Simulation summary

r²SCAN gives kaliochalcite (KCu2H3O2(SO4)2) a mass density of 3.44 g/cc, a ΔE vs. competing phases of -14 meV/atom and an E_coh of 4.12 eV/atom. r²SCAN gives BaNiP in Cmce a magnetic moment per atom of 0.00 μ_B/atom. PBEsol predicts that hexagonal diamond Si in P63/mmc (at 2 GPa) has a lowest ω_opt(Γ) (< 0 if imaginary) of 87.93 1/cm. PBE gives Ce2OsIr2Pd in #12 a cell volume per atom of 18.6 A^3/atom. AM05 predicts that TaNbN(11-20) surface in #156 (slab thickness = 7.7 Å) has a DOS within ~0.2 eV of E_F of 0.596 states/eV per atom. r²SCAN gives MgRh2Tl in #65 a cell volume per atom of 16.2 A^3/atom. LDA gives cubic diamond (C) ((001) biaxial strain, ε = +2%) a m_h* (harmonic average over directions) of 0.333 m_0, a strain energy of 15.66 meV/atom and a mean biaxial stress (tension positive) of 22.48 GPa. As measured, C (diamond, Fd-3m) has a hole mass of 1.1 m_e (single crystal, effective mass from Hall data, natural p-type, Hall measurements). PBE gives Mn5Pt4Sb4 in #215 a mass density of 10.29 g/cc, a ΔE vs. competing phases of 118 meV/atom, an E_coh of 4.28 eV/atom and a density of states at the Fermi level of 0.20 per eV per atom. PBE predicts that Zr6VPb in Pm-3 has a cell volume per atom of 22.1 A^3/atom. r²SCAN predicts that ReNF in #62 has a B_0 of 136 GPa. r2SCAN linear response predicts that KAgFe2Te4 in #3 has a Weiss temperature from linear-response exchange parameters of -1627 K. r²SCAN predicts that Cu2PdWTe4 in #111 has a mass density of 7.30 g/cc, a ΔE vs. competing phases of 8 meV/atom and an E_coh of 3.78 eV/atom. r2SCAN+rVV10 gives Rb3Cu3P2 in R-3m a pressure derivative of the average refractive index (dn/dP) of 39.07 10⁻³ per GPa, a largest stress-optical coefficient of 88 per TPa, a largest longitudinal-mode acousto-optic figure of merit of 126.92 10⁻¹⁵ s³/kg and a maximum n⁷p²/(ρv) for Brillouin scattering of 919.7 10⁻⁹ m² s/kg. HSE06@PBE gives α-B in #166 ((10-10) biaxial strain, ε = -0.8%) a calculated VBM–CBM gap of 1.87 eV. When unstrained B (β (rhombohedral), R-3m) is measured, the band gap is 1.6 eV. r2SCAN+rVV10 gives MoPo3O9 in #148 a cell volume per atom of 13.6 A^3/atom. PBE gives ordered NaI0.75Cl0.25 in #221 a lowest ω_opt(Γ) (< 0 if imaginary) of -75.23 1/cm.